Computed values

Q: What does DFT (r2SCAN) give for LaPdCuAl2 (P4/nmm)?
A: The shear modulus is 32.1 GPa, the Young's modulus is 86.2 GPa, the Poisson ratio is 0.34, the density is 6.30 g/cm³, the hydrostatic bulk modulus is 92.4 GPa and the universal anisotropy index is 1.4.